TaV₄Fe₅ intermetallic in P4/mmm / r2SCAN meta-GGA / V–Fe nearest-neighbor distance: 2.50 Å / Ta–Fe nearest-neighbor distance: 2.69 Å
potassium yttrium copper bromide (KY₂CuBr₈) in P-1 / HSE06 hybrid DFT / theoretical electronic band gap: 3.43 eV
potassium magnesium niobium oxide (K₂MgNb₄O₈) in R-3m, gap: G0W0 / the Bethe-Salpeter equation (on r2SCAN's bands) / BSE binding energy of the lowest singlet exciton: 0.192 eV / total oscillator strength f_tot of the first bright exciton: 1.48 per nm³ / f_osc (first bright exciton, optimal polarization): 2.2 per nm³
strontium vanadium oxide (SrV₆O₁₁) in Cc / r2SCAN+U / specific heat at constant volume at 298 K: 0.600 kJ/(kg K)
YScTeO₆ in P-31c, 600 K / r2SCAN meta-GGA / cubic force at classical thermal amplitudes (% of harmonic): 19 / four-phonon scattering as a percentage of all scattering of heat-carrying phonons: 6 / wave-like tunneling share of κL in percent: 10
copper nickel oxide (Cu₃NiO₆) in Cmmm / r2SCAN meta-GGA / density: 5.90 g/cm^3 / energy relative to competing phases: 107 meV/atom / cohesive energy Ec: 3.97 eV/atom / DOS at the Fermi level: 0.19 per eV per atom
C14H30O22S2Zn in P-1 / r2SCAN+rVV10 / mean atoms-in-molecules (AIM) basin volume for Zn: 8.8 Å3 / mean atoms-in-molecules (AIM) basin volume for H: 2.6 Å3 / mean atoms-in-molecules (AIM) basin volume for C: 9.3 Å3 / mean atoms-in-molecules (AIM) basin volume for O: 17.7 Å3 / mean atoms-in-molecules (AIM) basin volume for S: 5.2 Å3
Pnma Ni2Si(100) on I41/a SrWO4(112) / r2SCAN+rVV10 / shortest film–substrate distance: 1.92 Å / interfacial dipole shift: 0.86 eV
KOsCl6 in R-3 / r2SCAN+rVV10 shifted to the HSE06 gap / index of refraction at 589 nm for light polarized perpendicular to the c-axis: 2.76 / index of refraction for c-polarized light (589 nm): 2.58
thallium lead uranium selenide (Tl₂Pb₂USe₆) in C2/m / r2SCAN+rVV10 shifted to the HSE06 gap / refractive index extrapolated to infinite wavelength: 2.95 / high-frequency dielectric constant ε∞: 8.68 / refractive index at 589 nm: 3.50 / birefringence Δn at long wavelengths: 0.254 / optical anisotropy Δn (589 nm): 0.547 / direct optical absorption onset E_onset at 1 μm⁻¹: 2.23 eV
rubidium sodium phosphide (Rb₂NaP) in P6₃/mmc / r2SCAN+rVV10 / highest phonon frequency ω_max: 222 cm⁻¹ / highest longitudinal-optic mode frequency at the Brillouin zone centre: 222 cm⁻¹ / average phonon wavenumber: 109 cm⁻¹ / TD derived from the average phonon frequency: 209 K / widest phononic band gap: 12 cm⁻¹ / zero-point energy: 20.3 meV/atom
BaIr2Si2 in Fddd / r2SCAN meta-GGA / absorptive part of the interband relative permittivity at 3 eV: 9.3 / absorptive part of the interband relative permittivity at 5 eV: 7.0
Th₂N₂Se in P-3m1, 300 K / r2SCAN meta-GGA / lattice thermal conductivity: 15 W/(m K) / isotope-pure lattice thermal conductivity (LTC): 16 W/(m K) / κ_lat (grain size 100 nm): 9.0 W/(m K) / lattice thermal diffusivity: 8.8 mm²/s / heat capacity at constant volume (Cv): 1.75 MJ/(m³ K) / heat-capacity-weighted relative anharmonic linewidth (% of phonon frequency): 0.68
sodium tantalum oxide (NaTa₃O₈) in Ibam, point defect Mn_Ta, Wyckoff position 8j (0.24, 0.26, 0) / r2SCAN with HSE06 band edges / N_unpaired (q = +2): 2 / N_unpaired (q = 0): 2 / N_unpaired (q = -1): 3 / N_unpaired (q = -2): 4 / N_unpaired (q = -3): 5
sodium magnesium copper fluoride (NaMgCuF₆) in P312 / HSE06 hybrid DFT / formation enthalpy: -2.58 eV/atom
Li2ZnGeS4 in Pmn21 / r2SCAN meta-GGA (remark: doubtful) / conduction-band effective mass: 0.33 m₀